Calculated properties

Formula  Space group  Method  Barium 5p occupation number per atom  Barycentre of the filled part of the Ba 5p band referenced to the Fermi energy [eV]  Arsenic 4s occupation number per atom  Barycentre of the filled part of the As 4s band referenced to the Fermi energy [eV]  Arsenic 4p occupation number per atom  Barycentre of the filled part of the As 4p band referenced to the Fermi energy [eV]
Ba4As2P  #122  r2SCAN+rVV10  6.0  -12.83  1.8  -8.79  4.8  -0.75